DFT results

Task: estimate the r2SCAN+rVV10 result for monoclinic Tl3Nd2DyS6 [C2/m, #12].
Answer: volume 27.0 Å³/atom

Q: What does r2SCAN with HSE06 band edges give for O vacancy in Cd4OS3 [Pmn21] (remark: further charges may be stable)?
A: The zero phonon line (hole capture at charge +1) is 1.31 eV, the relaxation energy (hole capture at charge +1) is 1.17 eV, the mean phonon energy (hole capture at charge +1) is 10 meV, the lower bound on the Huang Rhys factor (hole capture at charge +1) is 113.2 and the classical barrier to nonradiative capture (hole capture at charge +1) is 0.00 eV.

Task: estimate the r2SCAN result for Mo2C on InAs(001).
Answer: interface energy 1.30 J/m²

Q: What does HSE06 give for hexagonal Eu2AuZn2Sb3 [P63/mmc, #194] (under 0.5 GPa)?
A: The density of states within about 0.4 eV of the Fermi level is 0.076 states/eV per atom, the spin polarisation near the Fermi level is 39.14 % and the largest spin moment on one atom is 6.712 μB.

Task: estimate the r2SCAN result for Ni incorporated on the Pt sublattice (next to 8 Pt and 4 Sc) in monoclinic ScPt5Pd2 [C2/m, #12] (1 out of 20).
Answer: lattice constant a 5.564 Å, lattice constant b 5.565 Å, lattice constant c 8.397 Å, mean distance from the doped site to its 12 nearest neighbours 2.747 Å and change in volume per atom -0.691 %

Task: estimate the r2SCAN result for Sc3PtAu2 [P4/mmm].
Answer: width of hyperbolic range 0.00 eV and mean interband ε2 from 800 to 2500 nm 17

Q: What does r2SCAN give for orthorhombic AgSnGeS4 [Imma, #74]?
A: The mean Bader charge (Ag) is 0.47 e, the mean Bader charge (Sn) is 1.68 e, the mean Bader charge (Ge) is 1.11 e and the mean Bader charge (S) is -0.82 e.

Q: What does r2SCAN+rVV10 give for a (0 0 1) slab of tetragonal KSrCa3Co8GaGe7 [I4mm, #107]?
A: The surface energy is 0.25 J/m2.

Task: estimate the r2SCAN result for monoclinic LiB5O7(OH)2 [P21/c, #14].
Answer: energy above hull 0.0 meV/atom, cohesive energy 6.02 eV/atom and density 2.03 g/cm³

Task: estimate the r2SCAN result for hexagonal Nb4GeB2As [P-6m2, #187].
Answer: elastic constant (C11) 291 GPa, elastic constant (C12) 126 GPa, elastic constant (C13) 143 GPa, elastic constant (C33) 323 GPa and elastic constant (C44) 175 GPa

Task: estimate the a dielectric-dependent hybrid + spin-orbit coupling result for the KTa0.75Nb0.25O3/PbTiO3 heterojunction, (001) orientation, at the in-plane lattice constant of KTa0.75Nb0.25O3.
Answer: hole barrier from the first layer into the second -1.130 eV, calculated first layer's gap 3.450 eV and calculated second layer's gap 2.366 eV

Task: estimate the HSE06 result for Bi on the Mg site in orthorhombic BiMg2O2(PO4) [Pnma, #62] (4c lattice site at (0.41, 0.25, 0.8) in reduced coordinates) (remark: further charges may be stable).
Answer: transition level above valence band (+1/-1) 4.22 eV and transition level below conduction band (+1/-1) 0.86 eV

Task: estimate the PBEsol result for a two-dimensional crystal of ScAlCl6.
Answer: mean electron mass 1.70 m_e

Task: estimate the r2SCAN+U result for monoclinic NiCo(PO4)2 [P21/m, #11].
Answer: elastic constant (C46) 2.9 GPa

Task: estimate the r2SCAN+rVV10 result for tetragonal InGeO [P42/mcm, #132].
Answer: density 5.58 g/cm³, energy above competing phases 40 meV/atom and cohesive energy 4.21 eV/atom

Task: estimate the r2SCAN result for orthorhombic Ba6SrCa2 [Fmmm, #69].
Answer: states at the Fermi level 0.79 per eV per atom

Task: estimate the r2SCAN+U result for CrTaO4 [C2/m].
Answer: energy above hull 16 meV/atom, density 6.58 g/cm³ and formation energy with spin-orbit coupling -2.855 eV/atom

Q: What does r2SCAN+D3 give for NaAsS2 [P21/c]?
A: The lattice constant a is 5.764 Å, the lattice constant b is 11.269 Å, the lattice constant c is 5.551 Å and the cell angle β is 92.30 degrees.

Task: estimate the r2SCAN result for orthorhombic LaW2B6 [Immm, #71].
Answer: reflectance (450 nm) 44 %, reflectance (550 nm) 49 %, reflectance (633 nm) 53 % and reflectance (650 nm) 54 %

Task: estimate the PBEsol result for hexagonal BaCuBi [P63/mmc, #194].
Answer: bulk modulus 44 GPa

Task: estimate the r2SCAN result for TiNbMoAl [F-43m].
Answer: interband ε2 (0.5 eV) 78, interband ε2 (0.75 eV) 51, interband ε2 (1 eV) 59, interband ε2 (1.25 eV) 55, interband ε2 (1.5 eV) 34 and interband ε2 (2 eV) 22

Q: What does r2SCAN give for orthorhombic Ca2NiPdSn4 [Amm2, #38]?
A: The mean Bader charge (Ca) is 1.37 e, the mean Bader charge (Ni) is -0.63 e, the mean Bader charge (Pd) is -1.03 e and the mean Bader charge (Sn) is -0.27 e.

Task: estimate the HSE06 + spin-orbit coupling result for mobile holes (h⁺) in monoclinic LuTa3O9 [P21/m, #11].
Answer: Seebeck coefficient at 900 K (doping 1e+18 per cm³) 840 μV/K, Seebeck coefficient at 900 K (doping 1e+19 per cm³) 641 μV/K, Seebeck coefficient at 900 K (doping 1e+20 per cm³) 443 μV/K and Seebeck coefficient at 900 K (doping 1e+21 per cm³) 245 μV/K

Task: estimate the HISS result for the (11-20) surface of RuCo2Ni2Al5 [Cm] (8.1 Å film).
Answer: work function 4.91 eV

Task: estimate the r2SCAN+D3(BJ) result for triclinic Hf5ZrS2Se10 [P1, #1] (remark: doubtful).
Answer: mean electron mass 0.52 m_e

Task: estimate the HSE12s result for a (10-10) slab of hexagonal ZrPtSi [P63mc, #186] (14.6-Å-thick slab).
Answer: calculated band gap 0.00 eV

Task: estimate the r2SCAN+rVV10 with HSE06 band edges result for Fm-3m PbTe(100) on F-43m InP(110).
Answer: valence offset (film less substrate) 0.498 eV

Task: estimate the r2SCAN result for V2MnIr [F-43m].
Answer: elastic constant (C11) 319 GPa, elastic constant (C12) 133 GPa and elastic constant (C44) 120 GPa

Q: What does r2SCAN give for the (010) surface of LaGaOSe2 [Pca21] (ending in Se over Ga)?
A: The filled surface states above valence top is 0.43 eV and the tensile surface stress averaged over directions is 0.5 N/m.

Task: estimate the r2SCAN result for a (10-10) slab of hexagonal YHg2 [P6/mmm, #191] (terminated by Hg over Y).
Answer: tensile surface stress averaged over directions 0.7 N/m

Task: estimate the PBEsol result for tetragonal AgGaS2 (silver gallium disulfide) [I-42d, #122] (lattice fixed to that of AgGaSe2).
Answer: hole mass (harmonic mean over directions) 0.258 m_e

Q: What does SevenNet-l3i5 (machine-learned potential) give for tetragonal ZrNb5Ir2 [P-4m2, #115]?
A: The energy of formation is -0.40 eV/atom.